Computed values

Ni3Sn2Se2 (R-3m) by r2SCAN -> Ni 3d projected DOS at the Fermi level (states/eV per Ni atom) 0.67, Sn 5s projected DOS at the Fermi level (states/eV per Sn atom) 0.19, Sn 5p projected DOS at the Fermi level (states/eV per Sn atom) 0.19, Se 4p projected DOS at the Fermi level (states/eV per Se atom) 0.35
Pd7Te (Fm-3m, No. 225) by optB88-vdW -> volume 16 Å^3/atom
Cu2InS3 (Cc, No. 9) by r2SCAN+rVV10 -> magnetic moment per atom 0.0 μB/atom
Li2S5O16 (C2/c, No. 15) by r2SCAN -> S 3p electron count per atom (filled states) 1.3, normalized first moment of the occupied S 3p projected density of states about the VBM -6.41 eV, O 2p electron count per atom (filled states) 4.7, normalized first moment of the occupied O 2p projected density of states about the VBM -3.14 eV
MnH2P3O10·2H2O (P2/c, No. 13) by r2SCAN+U+rVV10 -> magnetic moment per atom 0.0 μB/atom
beta-Ga2O3 (C2/m), F on O's site next to Zn on Ga's site by HSE06 -> binding energy of the complex (Fermi level at the host's own trapped hole's level, > 0 is attractive) 0.01 eV, binding energy of the complex (E_F = E_v + E_g/2, > 0 is attractive) 0.88 eV, binding energy of the complex (n-type limit, E_F = E_c, > 0 is attractive) 0.88 eV, binding energy of the complex (neutral defects, > 0 is attractive) 4.08 eV
C-type gadolinium oxide (110) deposited on cubic tin telluride (110) by r2SCAN+rVV10 -> work of separation 0.84 J/m2, minimum atom–atom distance between film and substrate 2.09 Å, interface dipole barrier -1.99 eV
AgP3O6 (P2/m, No. 10) by SevenNet-l3i5 (machine-learned potential) -> volume 15 Å^3/atom